Computed values

FeNi3BaO8 in C2/m, at 600 K by r²SCAN+U => cubic anharmonic force as a percentage of the harmonic force at classical thermal displacements 19, 4ph percentage of the scattering rate of heat-carrying modes 9, tunnelling contribution as a percentage of thermal conductivity 7
In2Au2Pd in R-3m by r2SCAN => real relative permittivity (n² − k²) at 633 nm -6.6, absorptive part ε2 of the complex permittivity for 633 nm light 15
orthorhombic CdP2, at 600 K by r2SCAN => cubic anharmonic force as a percentage of the harmonic force at classical thermal displacements 25, 4ph percentage of the scattering rate of heat-carrying modes 17, tunnelling contribution as a percentage of thermal conductivity 2
CuGe2As3 in Cc by r2SCAN => mean atoms-in-molecules (AIM) charge on Cu 0.21 e, mean atoms-in-molecules (AIM) charge on Ge 0.47 e, mean atoms-in-molecules (AIM) charge on As -0.38 e
BiLa3O3 in C2/m by r2SCAN => E_hull 0.0 meV per atom, cohesion energy 6.26 eV/atom, mass density 7.09 g/cc, ΔEf with SOC -3.023 eV/atom
CaSc2TiO6 in R3 by r²SCAN shifted to the HSE06 gap => direct optical absorption onset E_onset at 1 μm⁻¹ 5.24 eV, calculated absorption onset relative to the band gap 0.04 eV, direct optical absorption onset E_onset at 10 μm⁻¹ 5.30 eV, coefficient of direct absorption for 589 nm light 0.00 per μm, ideal solar conversion efficiency of a 0.5 micron thick PV cell without phonon-assisted absorption 0.0 %
SrNiSi in P4/nmm, +0.5% biaxial strain in the (001) plane by r2SCAN => cell volume per atom 23.7 A^3/atom
CdCu2GeS4 in I-42m by r2SCAN => Raman shift of the strongest line 337 cm-1, % of total integrated Raman intensity in the dominant peak 61, scattering efficiency of the strongest Raman line 24000 ×10⁻⁹ per cm per sr, Raman scattering efficiency integrated over the whole spectrum 40000 ×10⁻⁹ per cm per sr, orientationally averaged clamped-ion permittivity 8.14
ZrGaBiO5 in C2/c by r2SCAN => mass density 6.82 g/cc
WCrLa3O6S3 in P6_3/m by r2SCAN => 5d orbital population per La atom (occupied states) 1.2, centroid of the occupied La 5d PDOS (E_VBM = 0) -3.70 eV, 4f orbital population per La atom (occupied states) 0.2, centroid of the occupied La 4f PDOS (E_VBM = 0) -2.63 eV, 3d orbital population per Cr atom (occupied states) 4.7, centroid of the occupied Cr 3d PDOS (E_VBM = 0) -2.08 eV
Ru4GaAl3 in Pmmm by r2SCAN => mean atoms-in-molecules (AIM) charge on Ru -1.67 e, mean atoms-in-molecules (AIM) charge on Ga 0.48 e, mean atoms-in-molecules (AIM) charge on Al 2.07 e
SnHgCu2S4 in Pmn2_1 by r2SCAN => ⟨ωph⟩ 179 cm-1, Debye temperature from the first moment of the phonon density of states 343 K, largest phonon DOS gap 74 cm-1, vibrational zero-point energy 33.2 meV per atom, specific heat at constant volume at 298 K 0.321 J g⁻¹ K⁻¹
alpha-Al2O3, oxygen–gallium complex (O_i–Ga_Al) by HSE06 (remark: the host may rearrange around Ga_Al–O_i(+2); the host may rearrange around O_i(+2)) => binding energy Eb (Fermi level at the valence band maximum, energy released on pairing) 0.05 eV
RbF2 in I4/mmm, +1% uniaxial strain along [100] by r2SCAN => lowest optical-branch frequency at the BZ center (negative for an imaginary mode) 94.53 cm-1
InAgPdTi in F-43m by r2SCAN => enthalpy of formation -0.33 eV/atom
Au4AgMg2Ba in R-3m by r2SCAN => modulus of rigidity (G) 17.6 GPa, elastic modulus 48.1 GPa, Poisson's ratio σ 0.37, mass density 9.99 g/cc, bulk modulus 60.0 GPa, universal elastic anisotropy index 3.3
SnRh2LaGe (101) surface in P4/nmm, outermost layer La, subsurface RhSn by r2SCAN => surface energy 1.14 J m⁻²
Ag3PSe4 in Pmn21, Ag vacancy, site 4b at 0.2 0.28 0.38, in the growth that favours it most by r²SCAN with HSE06 band edges => defect formation energy with EF halfway between the VBM and CBM 0.03 eV
K2Zn(H2P2O7)2·2H2O in P-1, native hydrogen interstitial (H_i), in the growth that favours it most by r²SCAN with HSE06 band edges => defect formation energy ΔHD,q (q = +1, EF = EV) -2.22 eV
Ni2TaMg in Fm-3m, on the lattice of MgTaRu2 by PBEsol => magnetization M 0.00 Bohr magnetons per atom
In5Sn in R32 by r2SCAN => 5p orbital population per Sn atom (occupied states) 2.3, barycentre of the filled part of the Sn 5p band referenced to the Fermi energy -3.00 eV
Ga4AuLa in P2_1/m by r2SCAN => imaginary dielectric function ε2 (interband only) at 3 eV 14, imaginary dielectric function ε2 (interband only) at 5 eV 6.4
Rb4V6O24Te3 in R-3c by r2SCAN => mean atoms-in-molecules (AIM) charge on Rb 0.91 e, mean atoms-in-molecules (AIM) charge on V 2.25 e, mean atoms-in-molecules (AIM) charge on Te 2.87 e, mean atoms-in-molecules (AIM) charge on O -1.07 e
SnPdSe in P2_13 by r2SCAN => bare plasma frequency ωpl 0.85 eV, square root of the mean-square Fermi velocity 2.18 ×10⁵ m/s, ρ·λ 158 ×10⁻¹⁶ Ω m²
TaRhGa in P-62m by r²SCAN+rVV10 => magnetization M 0.00 Bohr magnetons per atom
Hf3ZrN2 in C2/m by r²SCAN with the coupling to phonons => Sommerfeld constant γ from r2SCAN 16.08 mJ/(mol K²)
Sc5AuAl4 in P4/mmm by r2SCAN => real relative permittivity (n² − k²) at 633 nm -2.5, absorptive part ε2 of the complex permittivity for 633 nm light 24
Al3Ni2La in Cmcm, element: Ni by r²SCAN, harmonic => single-axis r.m.s. atomic displacement √⟨u²⟩ of Ni at T = 298 K (r2SCAN meta-GGA) 0.072 Å
alpha-Fe2O3 in R-3c by PBEsol (remark: doubtful: the run may have ended in a false, metastable or unconverged electronic or spin state) => enthalpy of formation -1.31 eV/atom [experiment: formation enthalpy = -824.2 kJ/mol (α, 298 K)]
V3O7 in Pmmn by r²SCAN+U+rVV10 => bulk elastic modulus 74 GPa
Sc2Rh5Te in Pbam by r2SCAN => worst-axis resistivity scaling figure of merit ρ0 × λ 49.3 ×10⁻¹⁶ Ω m²
SnGaPd2Ba in P4/nmm by r2SCAN => 5p orbital population per Ba atom (occupied states) 5.9, barycentre of the filled part of the Ba 5p band referenced to the Fermi energy -13.37 eV, 4d orbital population per Pd atom (occupied states) 9.4, barycentre of the filled part of the Pd 4d band referenced to the Fermi energy -3.09 eV, 4s orbital population per Ga atom (occupied states) 1.4, barycentre of the filled part of the Ga 4s band referenced to the Fermi energy -6.26 eV